Simulation summary

RPBE gives gadolinium nickelate(121) (space group Pnma, orthorhombic) an adsorption energy of OH by RPBE of 0.42 eV.